Simulation summary

At the rev-vdW-DF2 level, Pt₄SnS₁₀ (C2/m, #12) shows a unit cell volume of 588.9 Å³ and a number of atoms in the cell of 30.
At the MACE-MPA-0 (machine-learned potential) level, W₂Zr₃HfN₆ (P-3m1, #164) shows a conventional cell volume of 139.5 Å³ and a number of formula units Z of 1.
According to PBEsol, ordered Hg₀.₅Cd₀.₅Se (Pmc2₁, #26) has a cell volume (8 atoms) of 228.0 Å³.
At the r2SCAN level, NiPtBi3 (P21/m) shows a unit-cell volume (Z = 2) of 235.1 Å³.
At the r2SCAN level, SnZnRbCs (Ama2, #40) shows a cell volume of 672.3 Å³ and a number of atoms in the cell of 16.
At the PET-OMat-S (machine-learned potential) level, Ag5ZnAs (P4/mmm) shows a unit-cell volume (7 atoms) of 131.5 Å³.
According to r2SCAN+U, VTi₂O₄ (C2/m, #12) has a unit cell volume (14 atoms) of 156.5 Å³.
According to PBEsol, Sr2BC2N2(CN) (Cm) has a cell volume V of 293.0 Å³, a number of atoms in the cell of 18 and a volume per atom of 16.28 Å³.
According to r2SCAN+rVV10, hexagonal GST-147 (P-3m1, #164) has a cell volume V (12 atoms) of 380.0 Å³.
At the MACE-MPA-0 (machine-learned potential) level, FeBaSb₂O₆ (R3, #146) shows a volume of the unit cell (hexagonal axes) of 536.8 Å³ and a number of formula units Z of 3.
At the r2SCAN+rVV10 level, LuLiTeS (P3m1, #156) shows a unit cell volume of 100.7 Å³ and a number of atoms in the cell of 4.
At the r2SCAN+rVV10 level, KCr5Te6Se2 (C2/m) shows a unit cell volume (Z = 2) of 715.7 Å³.
According to r2SCAN, zinc-blende Si₀.₅Ge₀.₅ has a conventional cell volume of 171.2 Å³ and a number of atoms in the cell of 8.
At the GAM level, ordered Ni₃Zn₀.₅Cd₀.₅O₇ (R3, #146) shows a unit cell volume (hexagonal axes) of 764.7 Å³, a number of atoms in the cell of 66 and a volume per atom of 11.59 Å³.
According to r2SCAN, BaSeF (C2/m, #12) has a unit cell volume (Z = 4) of 295.8 Å³ and a volume per atom of 24.65 Å³.
At the HSE06 level, KRbTe (P4/nmm, #129) shows a cell volume of 269.7 Å³ and a number of atoms in the cell of 6.
According to r2SCAN+rVV10, IrTa₂S₆ (C2/m, #12) has a cell volume V (18 atoms) of 345.4 Å³.
According to SevenNet-l3i5 (machine-learned potential), Se₂SiO₆ (P2₁/c, #14) has a cell volume V (18 atoms) of 248.2 Å³ and a volume per atom of 13.79 Å³.
At the r2SCAN+rVV10 level, Zn₃Sb₂P₄ (P2, #3) shows a unit cell volume of 830.9 Å³ and a number of formula units Z of 4.
According to SevenNet-0 (machine-learned potential), Al₅GaN₃P₃ (P1, #1) has a volume of the unit cell of 182.9 Å³ and a number of formula units Z of 1.
At the LDA level, Al₂CuCo (P4/mmm, #123) shows a unit-cell volume of 46.70 Å³, a number of formula units Z of 1 and a volume per atom of 11.68 Å³.
According to r2SCAN+rVV10, CdI2-type hafnium ditelluride has a conventional cell volume of 92.58 Å³, a number of formula units Z of 1 and a volume per atom of 30.86 Å³.
At the r2SCAN level, Ir₂TiLi (P4/mmm, #123) shows a volume of the unit cell (8 atoms) of 107.8 Å³ and a volume per atom of 13.48 Å³.
At the PBE level, PbGe (F-43m) shows a unit-cell volume (Z = 4) of 269.8 Å³ and a volume per atom of 33.72 Å³.